Calculated properties

compound, symmetry, case, method, result
Ba2Zn4AlSi3, "P-4m2, no. 115", -, r2SCAN, real part of the relative permittivity at 633 nm 10; ε2 at 633 nm 19
TiNiSi2, "Cmcm, no. 63", -, r2SCAN, bulk elastic modulus 159 GPa
CuMg2GaS4, "I-42m, no. 121", "H_{i} center, in the growth environment that most promotes this defect", r2SCAN with HSE06 band edges, "formation energy (charge +1, Fermi level at VBM) 0.61 eV; formation energy (charge 0, Fermi level at VBM) 2.15 eV; formation energy (charge -1, Fermi level at VBM) 3.74 eV"
Zr9Co7In14, Fm-3m, -, r2SCAN, indium 5p occupation number per atom 2.2; centroid of the occupied In 5p PDOS (EF = 0) -3.13 eV
Sc2FeRuIn2, "Amm2, no. 38", -, LDA, ΔEf -0.32 eV per atom
Y2Ir2Cu, "Immm, no. 71", -, r2SCAN+SOC, volume per atom 19.5 A^3/atom
Nb2FeAl3, "P6_3/mmc, no. 194", -, r2SCAN, Nb 4d contribution to N(EF) in states per eV per Nb atom 0.51; Fe 3d contribution to N(EF) in states per eV per Fe atom 0.55; Al 3p contribution to N(EF) in states per eV per Al atom 0.10
CsCdBr3, P63/mmc, -, r2SCAN+rVV10, pressure derivative of the band gap -15.4 meV/GPa; calculated hydrostatic deformation potential of the gap (dE_g/dlnV) 0.28 eV; calculated dE_g^dir/d ln V 0.28 eV; bulk modulus 17.9 GPa